Within r²SCAN+rVV10, TiAl(101) on top of BN(0001) (layered boron nitride structure) (remark: this method failed its lab check) is found to have a work of separation of 0.33 J/m², a work of adhesion (at most twice the metal's surface energy) of 0.33 J/m² and a contact angle of 147 degrees.
Within r²SCAN+rVV10, a film of cubic RuAl(110) on cubic Rb2O(111) (remark: this method failed a lab check: work of separation) is found to have a work of separation of 0.598 J/m².
Fm-3m HoS(100) on Fddd Ag2SO4(011) was studied in r²SCAN+rVV10 (remark: this method failed a lab check: work of separation), where its work of separation equals 1.85 J/m².
a film of ε-Cu15Si4(110) on cubic Na2S(110) was studied in r²SCAN+rVV10 (remark: this method failed a lab check: work of separation), where its work of separation equals 1.42 J/m².
Within r²SCAN+rVV10, a film of tetragonal MnPd(001) on rhombohedral Ni3Se2(10-11) is found to have a work of separation of 2.34 J/m², a shortest distance across of 2.46 Å and a contact potential of -0.40 eV.
Within r²SCAN+rVV10, bilayer TaFeTe3 (remark: this method failed a lab check: work of separation) is found to have a work of separation of 0.338 J/m².
Within r²SCAN+rVV10, a film of cubic GaAs(111)B on rhombohedral TlBiTe2(0001) is found to have a work of separation of 0.596 J/m², a shortest distance across of 2.68 Å and an interface dipole of 0.866 eV.
a film of tetragonal FePt(100) on tetragonal BaSe3(101) was studied in r²SCAN+rVV10 (remark: this method failed a lab check: work of separation), where its work of separation equals 1.66 J/m².
Pnma PbCl2(101) on P63/mmc MoTe2(0001) was studied in r²SCAN+rVV10, where its work of separation equals 0.264 J/m², its shortest distance across equals 3.40 Å and its interface dipole equals 0.333 eV.
Within r²SCAN+rVV10, I41/amd MoB(001) on Fm-3m Ni(100) is found to have a work of separation of 5.19 J/m², a shortest distance across of 1.99 Å and a contact potential of -0.38 eV.
a film of α-W(110) on orthorhombic Ag2BaSnS4(010) was studied in r²SCAN+rVV10 (remark: this method failed a lab check: work of separation), where its work of separation equals 2.31 J/m².
Within r²SCAN+rVV10, P42/mnm TaO2(110) on C2/c LaNbO4(010) (remark: this method failed a lab check: work of separation) is found to have a work of separation of 1.34 J/m².
Within r²SCAN+rVV10, a film of rhombohedral ZnPtF6(01-12) on trigonal MgCl2(0001) is found to have a work of separation of 0.140 J/m², a shortest distance across of 2.73 Å and an interface dipole of 0.0309 eV.
a film of cubic La2O3(110) on orthorhombic InI(001) was studied in r²SCAN+rVV10, where its work of separation equals 0.739 J/m², its shortest distance across equals 2.14 Å and its interface dipole equals -2.12 eV.
Within r²SCAN+rVV10, a film of rhombohedral Al2O3(0001) on cubic InP(111)A, fit 2 is found to have a work of separation of 1.12 J/m², a shortest distance across of 2.36 Å and an interface dipole of -0.694 eV.
Within r²SCAN+rVV10, a film of fcc Pt(111) on monoclinic GdNbO4(110) (remark: this method failed a lab check: work of separation) is found to have a work of separation of 1.18 J/m².
Within r²SCAN+rVV10, a film of tetragonal Bi2O2Se(103) on cubic CuBr(110) is found to have a work of separation of 0.54 J/m², a shortest distance across of 1.86 Å and an interface dipole of -0.99 eV.
a film of tetragonal ZrSiS(001) on tetragonal ZrO2(001) was studied in r²SCAN+rVV10 (remark: this method failed a lab check: work of separation), where its work of separation equals 1.91 J/m².
Within r²SCAN+rVV10, a film of trigonal Ta2C(0001) on orthorhombic CoGe2(201) is found to have a work of separation of 4.52 J/m², a shortest distance across of 2.50 Å and a contact potential of 0.216 eV.
Within r²SCAN+rVV10, Sn(100) on top of MgTiO3(10−14) (ilmenite type) (remark: this method failed a lab check: a work of adhesion's change between two substrates) is found to have a work of separation of 0.49 J/m², a work of adhesion (at most twice the metal's surface energy) of 0.49 J/m² and a contact angle of 100 degrees.
a film of cubic HfN(100) on cubic ZnSe(110) was studied in r²SCAN+rVV10 (remark: this method failed a lab check: work of separation), where its work of separation equals 1.22 J/m².
a film of α-Al(111) on orthorhombic Ca2Si(001) was studied in r²SCAN+rVV10 (remark: this method failed a lab check: work of separation), where its work of separation equals 1.28 J/m².
a film of cubic TmAu(100) on tetragonal ZnGeP2(100) was studied in r²SCAN+rVV10 (remark: this method failed a lab check: work of separation), where its work of separation equals 2.81 J/m².
a film of fcc Ni(111) on hexagonal Ru(0001) was studied in r²SCAN+rVV10, where its work of separation equals 4.78 J/m², its shortest distance across equals 2.38 Å and its contact potential equals 0.05 eV.
Cm ScAl3N4(010) [wurtzite (11-20)] on Pnma LaInO3(110) was studied in r²SCAN+rVV10, where its work of separation equals 2.34 J/m², its shortest distance across equals 1.78 Å and its interface dipole equals 0.20 eV.
Within r²SCAN+rVV10, a film of tetragonal WSi2(001) on anti-bixbyite Mg3P2(110) (remark: this method failed a lab check: work of separation) is found to have a work of separation of 1.52 J/m².
Within r²SCAN+rVV10, a film of hexagonal Mg(0001) on cubic Fe(110), fit 2 is found to have a work of separation of 2.65 J/m², a shortest distance across of 2.59 Å and a contact potential of -1.15 eV.
Within r²SCAN+rVV10, a film of hexagonal MnBi(10-10) on FeB-type ZrGe(010) is found to have a work of separation of 1.60 J/m², a shortest distance across of 2.57 Å and a contact potential of 0.68 eV.
Pt(111) on top of MoO3(100) (molybdite type) was studied in r²SCAN+rVV10 (remark: this method failed a lab check: a work of adhesion's change between two substrates), where its work of separation equals 0.54 J/m², its work of adhesion (at most twice the metal's surface energy) equals 0.54 J/m² and its contact angle equals 138 degrees.
Within r²SCAN+rVV10, a film of zinc-blende ZnTe(111)B on cubic Mg2Ge(111), fit 3 is found to have a work of separation of 1.00 J/m², a shortest distance across of 2.38 Å and an interface dipole of 1.32 eV.
Within r²SCAN+rVV10, Pbcn Mo2C(111) on C2/m As2Te3(201) (remark: this method failed a lab check: work of separation) is found to have a work of separation of 2.95 J/m².
Within r²SCAN+rVV10, a film of orthorhombic TaVO5(010) on fluorite ThO2(111) is found to have a work of separation of 1.23 J/m², a shortest distance across of 1.76 Å and an interface dipole of 1.64 eV.